DFT results

## AlGaIn2As4 in I-4
LDA results
cell volume V: 396.0 Å³
number of formula units Z: 2

## Th2O2TeS in P4/nmm
r2SCAN+rVV10 results
cell volume V: 245.5 Å³
number of formula units Z: 2

## Pt5La3Si in P-62m
r2SCAN results
cell volume V: 202.3 Å³
number of atoms in the cell: 9

## Sr2PbS3 in C2/c
PBEsol results
cell volume V (24 atoms): 634.2 Å³

## Ag2Se in I-4m2
PBE results
cell volume V: 1372 Å³
number of atoms in the cell: 30
volume per atom: 45.73 Å³

## full-Heusler AuBa2Sb
r2SCAN results
cell volume V: 564.6 Å³
number of atoms in the cell: 16

## Ba2Li2PAs in P-6m2
LDA results
cell volume V: 149.6 Å³
number of formula units Z: 1

## La2ZrInO in P4/mmm
mBEEF results
cell volume V (Z = 1): 117.8 Å³
volume per atom: 23.56 Å³

## Sn2SeO3 in R-3m
PBEsol results
cell volume V (hexagonal axes): 612.8 Å³
number of atoms in the cell: 36

## Zn2Mg3O5 in R-3m
SevenNet-l3i5 (machine-learned potential) results
cell volume V (hexagonal axes): 295.7 Å³
number of formula units Z: 3
volume per atom: 9.858 Å³

## MnMgLaSi2 in I-4m2
r2SCAN results
cell volume V: 199.6 Å³
number of formula units Z: 2

## Al3Cu2Ni in P4/mmm
PBEsol results
cell volume V (Z = 1): 74.70 Å³

## MgZnHg2Te4 in Fmm2
PBEsol results
cell volume V: 1040 Å³
number of atoms in the cell: 32
volume per atom: 32.50 Å³

## Sr2Ru3O10 in C2/m
r2SCAN+rVV10 results
cell volume V (30 atoms): 390.0 Å³

## Mg3Ru2Ti3 in P-62m
optPBE-vdW results
cell volume V: 140.2 Å³
number of formula units Z: 1

## TiZrO4 in Pc
MACE-MPA-0 (machine-learned potential) results
cell volume V: 136.5 Å³
number of formula units Z: 2

## ScTeSe in Cm
PET-MAD-S 1.6 (machine-learned potential) results
cell volume V: 293.0 Å³
number of formula units Z: 4

## SnZnAgCuS4 in I-4
r2SCAN results
cell volume V: 341.1 Å³
number of atoms in the cell: 16

## AgAuPd in I4mm
EAM (force field) results
cell volume V (6 atoms): 96.85 Å³

## Tc3TaO12 in Im-3m
r2SCAN results
cell volume V: 430.1 Å³
number of atoms in the cell: 32

## La3Pt7Pd2 in R-3m
HSE06 results
cell volume V (hexagonal axes): 691.7 Å³
number of atoms in the cell: 36
volume per atom: 19.22 Å³

## FeOCl in Pmn21
r2SCAN+rVV10 results
cell volume V: 105.6 Å³
number of formula units Z: 2

## LaTaN2O in Pbcm
HSE06 results
cell volume V (Z = 4): 261.6 Å³

## Bi2Sr8Sb3 in Cmmm
r2SCAN+rVV10 results
cell volume V: 1028 Å³
number of atoms in the cell: 26